Computed values

Formula; Symmetry; Functional; Result
Ti-Ni-Ir compound Ti6Ni5Ir; C2/m; r2SCAN; "nearest-neighbour bond length d(Ti–Ni) 2.48 Å; nearest-neighbour bond length d(Ti–Ir) 2.65 Å"
Ta-Fe-Cu compound Ta4FeCu; P4/mcc; r2SCAN; "NN Cu–Cu separation 2.43 Å; NN Fe–Fe separation 2.43 Å; nearest-neighbour bond length d(Ta–Fe) 2.61 Å"
Hf-Fe-Sn compound Hf3FeSn; P2_1/m; r2SCAN; "NN Fe–Fe separation 2.23 Å; nearest-neighbour bond length d(Hf–Fe) 2.51 Å; nearest-neighbour bond length d(Hf–Sn) 2.94 Å"
Sr2RhPt3In4; P-4m2; r2SCAN; "nearest-neighbour bond length d(Pt–In) 2.66 Å; nearest-neighbour bond length d(Rh–In) 2.66 Å; nearest-neighbour bond length d(Sr–In) 3.46 Å"
Cu2HgSnTeS3; Cm; r2SCAN; "nearest-neighbour bond length d(Cu–S) 2.29 Å; nearest-neighbour bond length d(Sn–S) 2.46 Å; nearest-neighbour bond length d(Cu–Te) 2.59 Å; nearest-neighbour bond length d(Hg–S) 2.60 Å"
rhodium tin telluride Rh3SnTe5; P2/m; r2SCAN; "nearest-neighbour bond length d(Rh–Te) 2.60 Å; nearest-neighbour bond length d(Rh–Sn) 2.68 Å"
C6H5Cl3Se; P-1; r2SCAN+rVV10; "nearest-neighbour bond length d(C–H) 1.08 Å; NN C–C separation 1.39 Å; nearest-neighbour bond length d(C–Se) 1.95 Å; nearest-neighbour bond length d(Se–Cl) 2.24 Å"
rubidium potassium rhodium chloride RbK2RhCl6; Pmmn; r2SCAN+rVV10; "nearest-neighbour bond length d(Rh–Cl) 2.34 Å; nearest-neighbour bond length d(K–Cl) 3.09 Å; nearest-neighbour bond length d(Rb–Cl) 3.13 Å"
platinum gallium oxide Pt2Ga2O7; Fd-3m; r2SCAN; "nearest-neighbour bond length d(Pt–O) 1.97 Å; nearest-neighbour bond length d(Ga–O) 2.09 Å"
barium antimonide Ba2Sb; Pnma; r2SCAN+rVV10; nearest-neighbour bond length d(Ba–Sb) 3.56 Å
Nb-Mn-Pt compound Nb2MnPt3; Cmmm; r2SCAN; "nearest-neighbour bond length d(Nb–Mn) 2.79 Å; NN Pt–Pt separation 2.79 Å"
Ba-Pd-In compound Ba5Pd2In; I4/mcm; r2SCAN; "NN Pd–Pd separation 2.87 Å; nearest-neighbour bond length d(Ba–Pd) 3.37 Å; nearest-neighbour bond length d(Ba–In) 3.73 Å"
potassium lithium fluoride K3Li2F6; Fmmm; r2SCAN; "nearest-neighbour bond length d(Li–F) 1.84 Å; nearest-neighbour bond length d(K–F) 2.61 Å"
Sc-Zr-Ru compound ScZr2Ru2; Cmcm; r2SCAN; "nearest-neighbour bond length d(Zr–Ru) 2.67 Å; nearest-neighbour bond length d(Sc–Ru) 2.78 Å"
Hf3NSi; Cmcm; r2SCAN; "nearest-neighbour bond length d(Hf–N) 2.21 Å; nearest-neighbour bond length d(Hf–Si) 2.67 Å"
barium copper iron fluoride Ba2CuFe2F14; P-1; r2SCAN+U; "nearest-neighbour bond length d(Cu–F) 1.74 Å; nearest-neighbour bond length d(Fe–F) 1.74 Å; nearest-neighbour bond length d(Ba–F) 2.53 Å"
C17H12O4; P-1; r2SCAN+rVV10; "nearest-neighbour bond length d(H–O) 1.00 Å; nearest-neighbour bond length d(C–H) 1.08 Å; nearest-neighbour bond length d(C–O) 1.22 Å; NN C–C separation 1.37 Å"
C16H9CrMnO7; P-1; r2SCAN+rVV10; "nearest-neighbour bond length d(H–C) 1.08 Å; nearest-neighbour bond length d(C–O) 1.14 Å; NN C–C separation 1.40 Å; nearest-neighbour bond length d(Mn–C) 1.78 Å; nearest-neighbour bond length d(Cr–C) 1.81 Å"
scandium cobalt antimonide Sc2CoSb; P2_1/m; r2SCAN; "nearest-neighbour bond length d(Co–Sb) 2.71 Å; nearest-neighbour bond length d(Sc–Co) 2.71 Å"
La-Pt-Zn compound La5PtZn2; Pbam; r2SCAN; "nearest-neighbour bond length d(La–Pt) 2.84 Å; nearest-neighbour bond length d(La–Zn) 3.10 Å"
rubidium manganese bromide Rb3MnBr7; P4/mbm; r2SCAN+U+rVV10; "nearest-neighbour bond length d(Mn–Br) 2.47 Å; nearest-neighbour bond length d(Rb–Br) 3.46 Å"
Hf3Zn3N; Fd-3m; r2SCAN; "nearest-neighbour bond length d(Hf–N) 2.24 Å; NN Zn–Zn separation 2.57 Å"
thallium barium zinc bromide TlBaZnBr5; C2/c; r2SCAN+rVV10; "nearest-neighbour bond length d(Zn–Br) 2.41 Å; nearest-neighbour bond length d(Ba–Br) 3.07 Å; nearest-neighbour bond length d(Tl–Br) 3.15 Å"
Hf-Nb-Au compound Hf2NbAu; P4/mmm; r2SCAN; "nearest-neighbour bond length d(Hf–Nb) 2.92 Å; nearest-neighbour bond length d(Hf–Au) 2.96 Å"